First-principles data

[r²SCAN] As1 Ge1 Hf2 (R-3m, rhombohedral): elastic constant (C11) = 222 GPa, elastic constant (C12) = 67.5 GPa, elastic constant (C13) = 95.4 GPa, elastic constant (C33) = 192 GPa, elastic constant (C44) = 106 GPa, elastic constant (C14) = 39.4 GPa
[SCAN+rVV10] Hf1 Ru3 Ti1 (P4mm, tetragonal) (remark: doubtful: it includes the strain energy of another functional's geometry): energy of formation = -0.3 eV/atom
[r²SCAN with HSE06 band edges] I1 La1 O9 V2 (Pbcm, orthorhombic), substitutional Ni impurity at the vanadium site (Ni_V), multiplicity 4, Wyckoff letter c, fractional position 0.47, 0.25, 0: zero phonon line (electron capture at charge -1) = 2.05 eV, relaxation energy (electron capture at charge -1) = 0.66 eV, mean phonon energy (electron capture at charge -1) = 64 meV, lower bound on the Huang Rhys factor (electron capture at charge -1) = 10.3, classical barrier to nonradiative capture (electron capture at charge -1) = 0.73 eV, emission peak if radiative (electron capture at charge -1) = 1.39 eV
[r²SCAN] Sc2 Se2 Te1 (Immm, orthorhombic): band edge's slope at 300 K (conduction edge at a fixed lattice) = -0.09 meV/K, band edge's zero point shift (conduction edge at a fixed lattice) = -38 meV, band edge's shift at 300 K (conduction edge at a fixed lattice) = -50 meV
[r²SCAN+rVV10] Mg1 P1 Tl1 (R-3m, rhombohedral): plasma frequency = 1.01 eV, rms Fermi velocity = 3.88 ×10⁵ m/s, resistivity times mean free path = 200 ×10⁻¹⁶ Ω m², lowest plasma frequency = 0.84 eV, highest plasma frequency = 1.29 eV, resistivity times mean free path along best axis = 131 ×10⁻¹⁶ Ω m²
[r²SCAN+rVV10] Al1 Ga1 Te3 (Cc, monoclinic), (010)-oriented surface: surface energy = 0.5 J/m2
[r²SCAN] Co3 Fe2 Si1 (Cmmm, orthorhombic): plasma frequency = 5.22 eV, rms Fermi velocity = 6.37 ×10⁵ m/s, resistivity times mean free path = 14.0 ×10⁻¹⁶ Ω m², lowest plasma frequency = 5.20 eV, highest plasma frequency = 5.23 eV, resistivity times mean free path along best axis = 12.4 ×10⁻¹⁶ Ω m²
[r²SCAN] amorphous W5Ir4Au (remark: a learned potential made the glass; some cells are partly ordered; this method failed its lab check): total thermal conductivity at 300 K = 5.11 W/(m K), electronic thermal conductivity at 300 K = 4.53 W/(m K), vibrational thermal conductivity at 300 K = 0.58 W/(m K)
[r²SCAN] Cd3 Ge2 Pd1 Y3 (P-62m, hexagonal): mean Bader basin volume (Y) = 16.6 Å³, mean Bader basin volume (Pd) = 23.4 Å³, mean Bader basin volume (Cd) = 22.0 Å³, mean Bader basin volume (Ge) = 28.3 Å³
[r²SCAN] TiPt8 (I4/mmm), at 300 K (remark: metallic, and in good metals electrons carry most of the heat; the lattice part leaves out scattering by electrons, so may be too high): electronic thermal conductivity by Wiedemann Franz at 300 K = 60 W/(m K), lattice thermal conductivity (a) = 4.9 W/(m K), lattice thermal conductivity (b) = 4.9 W/(m K), lattice thermal conductivity (c) = 5.9 W/(m K)
[r²SCAN] Ag3 Al4 Ca2 Ga1 (P-4m2, tetragonal): reflectance (450 nm) = 51 %, reflectance (550 nm) = 61 %, reflectance (633 nm) = 58 %, reflectance (650 nm) = 58 %
[r²SCAN] YMg2Pd5 (I4/mmm): bulk modulus = 120 GPa
[PBEsol, at the ground state's structure] Al1 Ca1 F1 O4 Sr2 (Ima2, orthorhombic): estimated depth of Ce³⁺'s 5d level below the conduction band = 1.22 eV
[r²SCAN] Co2 Mo1 Ru1 (Pmm2, orthorhombic): quadrupole coupling size (Ru) = 10.5 MHz, highest NQR line (Ru) = 2.78 MHz
[r²SCAN+rVV10] Cl11 N1 Re2 S2 (C2/c, monoclinic): largest spin moment within a sphere = 1.31 μB, best other order less best altermagnet = -1.9 meV per magnetic atom
[r²SCAN] HfZr9Sn2 (P4/mmm), 119Sn Mössbauer spectrum: isomer shift against CaSnO3 or SnO2 (Sn) = 1.49 mm/s, quadrupole splitting (Sn) = -0.02 mm/s, field gradient Vzz (Sn) = 0.30 ×10²¹ V/m², field gradient's asymmetry (Sn) = 0.00